formula & space group & method & result \\
\hline
NaNdGa4S8 & Fddd & r2SCAN & cell volume V 5013 Å³; number of formula units Z 16 \\
Zr5Si3C & P63/mcm & r2SCAN & volume of the unit cell (18 atoms) 311.4 Å³ \\
B2AsN & P-4m2 & PBE+SOC & unit cell volume 38.70 Å³; number of atoms in the cell 4 \\
MnN2Se2 & P-3m1 & r2SCAN+rVV10 & cell volume 107.0 Å³; number of formula units Z 1 \\